Simulation summary

formula  space group  method  remark  result
AmBr₂  P2₁/c, monoclinic  DFT (PBEsol)  doubtful  cell volume (Z = 4) 366.1 Å³
GaAlO₃  C2/m, monoclinic  DFT (r2SCAN)  -  cell volume (Z = 12) 594.0 Å³
Y₆FeSb₂  P-62m, hexagonal  DFT-LDA  -  cell volume (9 atoms) 224.3 Å³
LuGaO₃  P6₃/mmc, hexagonal  DFT (r2SCAN)  -  cell volume (Z = 2) 119.1 Å³
Y3AlN4  R-3m  DFT (r2SCAN)  -  cell volume (hexagonal axes, 24 atoms) 313.2 Å³; volume per atom 13.05 Å³
Ti₃Si  Cmcm, orthorhombic  DFT (PBEsol)  -  cell volume 241.6 Å³; number of formula units Z 4; volume per atom 15.10 Å³
Bi7Se11  P3m1  r²SCAN+rVV10  -  cell volume 521.6 Å³; number of formula units Z 1; volume per atom 28.98 Å³
Ca₂PtGe₃  P6/mmm, hexagonal  r²SCAN+rVV10  -  cell volume 258.4 Å³; number of atoms in the cell 12; volume per atom 21.53 Å³
In₃NSb₂  Immm, orthorhombic  PBE+D3(BJ)  -  cell volume (12 atoms) 270.5 Å³
Pr₂Ni₁₇Si₉  Fmmm, orthorhombic  DFT (PBE)  -  cell volume 1407 Å³; number of formula units Z 4; volume per atom 12.56 Å³
Pb₄SnSe₂Te₃  R3m, rhombohedral  PET-OMAD-S (machine-learned potential)  -  cell volume (hexagonal axes, 30 atoms) 926.9 Å³
FeV₂O₆  C2/c, monoclinic  r²SCAN+U  -  cell volume (Z = 4) 589.7 Å³; volume per atom 16.38 Å³
Ca₄GeTe₄S  I4, tetragonal  TPSS  -  cell volume 603.4 Å³; number of formula units Z 2; volume per atom 30.17 Å³
TaNbTiSi₆  P2, monoclinic  AM05  -  cell volume 126.9 Å³; number of formula units Z 1
AlSb  F-43m  rSCAN  -  cell volume 236.3 Å³; number of atoms in the cell 8
KMnIrO6  P312  DFT (r2SCAN)  -  cell volume (Z = 1) 131.2 Å³; volume per atom 14.58 Å³